* HfZr16Si7 (#97), hafnium dissolved at low concentration: r²SCAN (remark: with the Hf on Zr) heat of solution of the dopant -0.24 eV, heat of solution of the dopant at saturation 0.02 eV, change of volume by one atom of the dopant -1.4 Å³, binding energy of the dopant with a vacancy -0.01 eV
* HgCdTe2 (#160), valence-band holes: HSE06 + spin-orbit coupling Seebeck coefficient at 300 K (doping 1e+18 per cm³) 440 μV/K, Seebeck coefficient at 300 K (doping 1e+19 per cm³) 248 μV/K, Seebeck coefficient at 300 K (doping 1e+20 per cm³) 92 μV/K, Seebeck coefficient at 300 K (doping 1e+21 per cm³) 25 μV/K